Simulation summary

With DFT (r2SCAN), we obtain for TiPt2Cu (I4/mmm) an absorption cross section per unit volume of a small sphere in water from 400 to 700 nm of 8.4 μm²/μm³ and an absorption cross section per unit volume of a small sphere in water from 700 to 1350 nm of 3.9 μm²/μm³. With DFT (r2SCAN), we obtain for YbGa₅ (I4/mmm) an absorption cross section per unit volume of a small sphere in water from 400 to 700 nm of 9.5 μm²/μm³ and an absorption cross section per unit volume of a small sphere in water from 700 to 1350 nm of 3.7 μm²/μm³. With DFT (r2SCAN), we obtain for CuAl2-type Ta₂Ni an absorption cross section per unit volume of a small sphere in water from 400 to 700 nm of 13 μm²/μm³ and an absorption cross section per unit volume of a small sphere in water from 700 to 1350 nm of 3.9 μm²/μm³. With DFT (r2SCAN), we obtain for Ca₂Zn₃Ga (Cm) an absorption cross section per unit volume of a small sphere in water from 400 to 700 nm of 20 μm²/μm³ and an absorption cross section per unit volume of a small sphere in water from 700 to 1350 nm of 4.6 μm²/μm³.